{"compound": "Au5Cu4Ge2Sb", "space_group": "#156", "method": "DFT (PBEsol)", "volumetric mass density [g cm⁻³]": 12.72, "average nearest-neighbor distance [Å]": 2.575, "lattice parameter along the a axis [Å]": 4.224, "unit cell dimension c [Å]": 12.73, "mean first-shell distance ⟨R⟩ for the Au site [Å]": 2.948}
{"compound": "HfN", "space_group": "P63/mmc", "method": "r2SCAN meta-GGA", "volumetric mass density [g cm⁻³]": 13.77, "decomposition energy (negative if stable) [meV atom⁻¹]": 29, "cohesive energy [eV per atom]": 7.46, "density of states at the Fermi level [per eV per atom]": 0.20, "lab value": "HfN (NaCl type, Fm-3m): density = 13.6 g/cm³; HfN (cubic, Fm-3m): cohesive energy = 7.57 eV per atom (atomization energy from thermochemical data at 298 K)"}
{"compound": "ordered CdMnSe0.5Te1.5", "space_group": "#156", "method": "r2SCAN meta-GGA", "volumetric mass density [g cm⁻³]": 5.168, "average nearest-neighbor distance [Å]": 2.722, "lattice parameter along the a axis [Å]": 4.493, "unit cell dimension c [Å]": 14.63, "mean bond length between the Mn site and its 4 nearest neighbours [Å]": 2.714}
{"compound": "CrSi2-type TaGe2", "method": "r2SCAN meta-GGA", "volumetric mass density [g cm⁻³]": 11.21, "density of states at the Fermi level [per eV per atom]": 0.388, "lab value": "density = 11.392 g/cm³ (CrSi2 type, X-ray density)"}